First-principles data

| formula | space group | functional | result |
|---|---|---|---|
| ScLa2Zn3 | P4/mmm, No. 123 | HSE06 | unit cell volume (6 atoms) 144.1 Å³; volume per atom 24.02 Å³ |
| thortveitite-type Sc2Si2O7 | - | MACE-MPA-0 (machine-learned potential) | unit cell volume 261.1 Å³; number of atoms in the cell 22 |
| Zr4Mn2C | Fd-3m, No. 227 | PBE | unit cell volume (Z = 16) 1912 Å³ |
| TiN | I4/mmm | PBE | unit cell volume 38.36 Å³; number of atoms in the cell 4 |
| GaB4As5 | Imm2, No. 44 | PET-OMat-S (machine-learned potential) | unit cell volume (20 atoms) 312.5 Å³ |
| LuScBr3Cl3 | R3, No. 146 | PBE | unit cell volume (hexagonal axes, Z = 3) 847.2 Å³ |
| BaPtBi | F-43m | r2SCAN+rVV10 | unit cell volume 371.3 Å³; number of atoms in the cell 12 |
| CsCl-type NiIn | - | GAM | unit cell volume 31.94 Å³; number of atoms in the cell 2 |